Calculated properties

According to r2SCAN, ThSiH [Cmcm] has a worst-axis ρ0λ of 18.8 ×10⁻¹⁶ Ω m².
According to r2SCAN, BeHgZnS3 [Imm2] ((100) biaxial strain, ε = -0.75%) has a V/N of 19.4 Å³ per atom.